When InIr2O6 in P2_1/m, monoclinic is calculated with r2SCAN meta-GGA, the net magnetisation per magnetic atom with non-collinear spins allowed is 0.00 μ_B.